[HSE06 hybrid DFT] Ag1 In1 Se4 Si1 (#82): volume of the unit cell = 367.9 Å³, number of formula units Z = 2, volume per atom = 26.28 Å³
[GGA-PBE] B2 Co1 Ni2 Pt1 (#42): volume of the unit cell (Z = 4) = 233.9 Å³
[rev-vdW-DF2] Ac2 Ge1 I2 (#12): volume of the unit cell = 407.8 Å³, number of formula units Z = 2
[HSE06 hybrid DFT] Ni1 Sb1 Ti1 (#216): volume of the unit cell (12 atoms) = 203.7 Å³
[r2SCAN meta-GGA] Th2Ge (I4/mcm): volume of the unit cell = 335.8 Å³, number of formula units Z = 4, volume per atom = 27.98 Å³
[vdW-DF3-opt1] Te2 Tl1 Y1 (#160): volume of the unit cell (hexagonal axes) = 404.2 Å³, number of atoms in the cell = 12, volume per atom = 33.68 Å³
[HSE06 hybrid DFT] Fe2 Sc2 Ta1 (#65): volume of the unit cell = 173.2 Å³, number of formula units Z = 2
[r2SCAN meta-GGA] melilite-type Ba2ZnGe2O7: volume of the unit cell = 390.0 Å³, number of atoms in the cell = 24
[GGA-PBEsol] C2 Si1 Ti1 (#186): volume of the unit cell = 92.56 Å³, number of formula units Z = 2, volume per atom = 11.57 Å³
[r2SCAN+U] La1 O4 Sr1 Ti1 (#42): volume of the unit cell (28 atoms) = 391.4 Å³
[HISS] NiCuAl2 (R3m): volume of the unit cell (hexagonal axes) = 153.4 Å³, number of formula units Z = 3
[r2SCAN meta-GGA] Be1 Se4 Te1 Zn4 (#160): volume of the unit cell (hexagonal axes) = 681.2 Å³, number of atoms in the cell = 30
[r2SCAN meta-GGA] strontium disilicide (SrSi2) (#166): volume of the unit cell (hexagonal axes) = 435.0 Å³, number of atoms in the cell = 18, volume per atom = 24.17 Å³
[r2SCAN meta-GGA] Al3 Ir1 Mg2 (#166): volume of the unit cell (hexagonal axes, Z = 3) = 298.7 Å³, volume per atom = 16.60 Å³
[r2SCAN+U] F6 Mn2 Sr1 (#12): volume of the unit cell = 284.8 Å³, number of atoms in the cell = 18
[r2SCAN meta-GGA] Ge2 La1 Pt1 Zn1 (#129): volume of the unit cell (10 atoms) = 197.4 Å³
[r2SCAN+U] Na2Ba2V3F12 (P-3): volume of the unit cell (Z = 1) = 279.3 Å³
[GGA-PBE] RuCoNiSi6 (P3m1): volume of the unit cell = 124.0 Å³, number of formula units Z = 1
[r2SCAN meta-GGA] K6 O6 Rb6 W1 (#148): volume of the unit cell (hexagonal axes) = 2343 Å³, number of atoms in the cell = 57
[GGA-PBEsol] Hf3CN2 (Immm): volume of the unit cell = 140.3 Å³, number of atoms in the cell = 12
[SevenNet-0+D3(BJ) (machine-learned potential)] monoclinic hafnium oxide: volume of the unit cell = 136.6 Å³, number of atoms in the cell = 12
[vdW-DF-C09] Nb1 Ta1 Te8 W2 (#187): volume of the unit cell = 305.9 Å³, number of atoms in the cell = 12
[DFT-LDA] Fr1 Lu1 O2 (#194): volume of the unit cell (8 atoms) = 139.7 Å³, volume per atom = 17.46 Å³
[Stillinger-Weber (force field)] ordered HgSe0.75Te0.25 (#8): volume of the unit cell (16 atoms) = 471.5 Å³
[HSE06 hybrid DFT] potassium tungstate (K2WO4) (#12): volume of the unit cell (Z = 4) = 527.8 Å³
[r2SCAN meta-GGA] Ca1 F4 Sr1 (#141): volume of the unit cell = 354.7 Å³, number of formula units Z = 4
[HSE06 hybrid DFT] ilmenite CoMnO3: volume of the unit cell (hexagonal axes, 30 atoms) = 287.9 Å³
[PET-OMat-S (machine-learned potential)] TaFe (Pm-3m): volume of the unit cell = 28.74 Å³, number of formula units Z = 1, volume per atom = 14.37 Å³
[BEEF-vdW] FeN (I4/mmm): volume of the unit cell = 34.61 Å³, number of atoms in the cell = 4, volume per atom = 8.651 Å³
[GGA-PBE] La1 Ni10 Y1 (#47): volume of the unit cell = 166.4 Å³, number of atoms in the cell = 12
[r2SCAN meta-GGA] Ni6 Si1 Y12 (#204): volume of the unit cell = 899.8 Å³, number of atoms in the cell = 38
[PBE+D3(BJ)] WPBr (P-6m2): volume of the unit cell = 106.6 Å³, number of atoms in the cell = 6